Computed values

r2SCAN+rVV10 gives the (010) surface of triclinic Sr3Ga2O6 (space group P1, #1) a surface energy γ of 1.2 J m⁻².